Computed values

r2SCAN+U+rVV10 run on CuCoAsO5 (P21/c) finished: mass per unit volume = 6.22 g/cc, energy above the convex hull of competing phases = 17 meV atom⁻¹
r2SCAN meta-GGA run on Ag2GeTe2S (Cmc21) finished: mass per unit volume = 5.699 g/cc, avg. NN distance rNN = 2.471 Å, lattice constant a = 13.21 Å, unit-cell parameter b = 7.403 Å, unit-cell parameter c = 6.861 Å, average distance from S to the nearest atom = 2.317 Å
r2SCAN+rVV10 run on amorphous Bi0.57Ta0.22Nb0.21O1.93 (remark: a learned potential made the glass) finished: mass density ρm = 7.462 g/cc, Young's modulus (Y) = 53.395 GPa, average cation coordination number = 5.598, mean nearest-neighbour bond distance = 2.172 Å, ΔE_form = -2.176 eV atom⁻¹
r2SCAN+rVV10 run on C9H7AgBF4N7 (P21/m) finished: mass per unit volume = 2.26 g/cc
r2SCAN meta-GGA run on Sc3PtSi3 (Pnma) finished: mass per unit volume = 5.71 g/cc, energy above the convex hull of competing phases = -8 meV atom⁻¹, cohesive energy = 5.59 eV atom⁻¹, density of states at the Fermi level = 0.54 per eV per atom
r2SCAN+rVV10 run on amorphous As6Ga30Te64 (remark: a learned potential made the glass) finished: dens. = 5.38 g/cc
r2SCAN meta-GGA run on K24Al2Si2Sb6P6Te (P-3) finished: mass per unit volume = 2.33 g/cc, energy above the convex hull of competing phases = 38 meV atom⁻¹, cohesive energy = 2.43 eV atom⁻¹
r2SCAN meta-GGA run on Hg3BeS4 (I-42m) finished: mass per unit volume = 6.84 g/cc, energy above the convex hull of competing phases = 50 meV atom⁻¹, cohesive energy = 2.56 eV atom⁻¹
r2SCAN meta-GGA run on amorphous W0.5Ir0.4Au0.1 (remark: a learned potential made the glass; some cells are partly ordered) finished: dens. = 19.6 g/cc
r2SCAN+rVV10 run on BaSn2S2 (P-3m1) finished: mass per unit volume = 4.24 g/cc, energy above the convex hull of competing phases = 97 meV atom⁻¹, cohesive energy = 4.19 eV atom⁻¹, density of states at the Fermi level = 0.02 per eV per atom
r2SCAN meta-GGA run on CaLaSi2 (Amm2) finished: mass per unit volume = 3.95 g/cc, energy above the convex hull of competing phases = 26 meV atom⁻¹, cohesive energy = 4.54 eV atom⁻¹, density of states at the Fermi level = 0.65 per eV per atom
r2SCAN meta-GGA run on amorphous B27Fe64Hf9 (remark: a learned potential made the glass) finished: dens. = 8.37 g/cc
r2SCAN meta-GGA run on Y3ScAs3S (Amm2) finished: mass per unit volume = 5.153 g/cc, avg. NN distance rNN = 2.795 Å, lattice constant a = 4.028 Å, unit-cell parameter b = 11.30 Å, unit-cell parameter c = 8.048 Å, mean Sc–neighbor distance (6 nearest neighbors) = 2.789 Å
r2SCAN meta-GGA run on CaMn6AlGe5 (Cm) finished: mass per unit volume = 6.13 g/cc
r2SCAN+rVV10 run on amorphous Zr0.65Ti0.35O2 (remark: a learned potential made the glass) finished: dens. = 4.97 g/cc
r2SCAN meta-GGA run on face-centered cubic W finished: mass per unit volume = 18.78 g/cc, avg. NN distance rNN = 2.843 Å, lattice constant a = 4.021 Å, mean distance between the tungsten site and the 12 closest atoms = 2.843 Å [lab value: W (Im-3m): density = 19.25 g/cm³ (near STP); W (γ (fcc, A1), Fm-3m): a = 4.13 Å (film, 298 K)]